Task: estimate the DFT (PBEsol) result for As2 Ca1 Ce1 Pd2 (P-3m1).
Answer: unit cell volume (6 atoms) 121.3 Å³ and volume per atom 20.22 Å³